SG4 predicts that Hf2ZrCo2Si3 [Cmcm] has a D(E) averaged from about 0.4 eV below to about 0.4 eV above EF of 0.736 states/eV per atom.